First-principles data

r2SCAN+rVV10 run on C10H16CdN6NiO2 (C2/c) finished: averaged Cd self-IFC = 119 N/m, averaged Ni self-IFC = 415 N/m, averaged C self-IFC = 785 N/m, averaged O self-IFC = 465 N/m, averaged N self-IFC = 685 N/m, averaged H self-IFC = 236 N/m
r²SCAN run on CoNiPt4 (P4/mmm, no. 123) finished: electric field gradient V_zz at Co = -6.33 ×10²¹ V/m², electric field gradient asymmetry η at the cobalt nucleus = 0.00, Co quadrupolar coupling constant C_Q (absolute value) = 64.3 MHz, highest ν_NQR(Co) = 13.8 MHz, electric field gradient V_zz at Ni = 4.07 ×10²¹ V/m², electric field gradient asymmetry η at the nickel nucleus = 0.00